Computed values

Formula & Symmetry & Case & Method & Result \\
\hline
O13 P2 V4 & P1 & - & hybrid DFT (HSE06) & largest unsigned sphere-projected magnetic moment among vanadium sites 0.78 μ_B; largest unsigned sphere-projected magnetic moment among oxygen sites 0.12 μ_B \\
A15 V₃Pt & - & - & DFT (r2SCAN) & ε2^inter(3 eV) 16; ε2^inter(5 eV) 8.8 \\
La2Pd4Ge3As & P4mm & neutral La vacancy (next to 4 As, 4 Ge and 8 Pd), 30-atom cell, from the pure elements & DFT (PBEsol) & defect formation energy 4.62 eV \\
Pt2 Te3 & R-3m & Te-site S (S_Te) (site 1 of 3), doped with 4.17% sulfur & DFT (r2SCAN) & density of states N(E) averaged over approximately EF ± 0.4 eV 0.306 states/eV per atom \\